DFT (r2SCAN) predicts that Zn2CdMgO4 (I-42m, tetragonal) (at 300 K) has a third-order force as a percentage of the second-order force for classical thermal displacements of 22, a % of heat-carrying phonon scattering from 4ph processes of 9 and a wave-like tunneling share of κL in percent of 1.
PET-OMAD-S (machine-learned potential) gives NbVO5 (Cc) (+2% uniaxial strain along [010]) a cell volume per atom of 11.3 A^3/atom.